Calculated properties

1. RbLi2F3 (space group I4/mmm): r2SCAN meta-GGA Rb 4p orbital occupancy per atom 5.9, barycentre of the filled part of the Rb 4p band referenced to the valence band edge Ev -7.11 eV, F 2p orbital occupancy per atom 5.8, barycentre of the filled part of the F 2p band referenced to the valence band edge Ev -1.01 eV